When amorphous aluminum zinc silicon oxide (Zn/(Al+Zn+Si) = 0.37, Si/(Al+Zn+Si) = 0.06) is calculated with r2SCAN with HSE06's shift (remark: a learned potential made the glass), the n at 633 nm is 1.740. When amorphous gallium tin zinc zirconium oxide (Sn/(Ga+Sn+Zn+Zr) = 0.23, Zn/(Ga+Sn+Zn+Zr) = 0.18, Zr/(Ga+Sn+Zn+Zr) = 0.09) is calculated with r2SCAN with HSE06's shift (remark: a learned potential made the glass), the n at 633 nm is 1.988. We ran r2SCAN with HSE06's shift on amorphous indium silicon gallium zinc oxide (Si/(In+Si+Ga+Zn) = 0.28, Ga/(In+Si+Ga+Zn) = 0.22, Zn/(In+Si+Ga+Zn) = 0.2) (remark: a learned potential made the glass) and found that its n at 633 nm is 1.835. When amorphous In46Zn33Sn21 oxide is calculated with r2SCAN with HSE06's shift (remark: a learned potential made the glass), the n at 633 nm is 2.120. We ran r2SCAN with HSE06's shift on amorphous gallium tin oxide (Sn/(Ga+Sn) = 0.4) (remark: a learned potential made the glass) and found that its n at 633 nm is 1.988.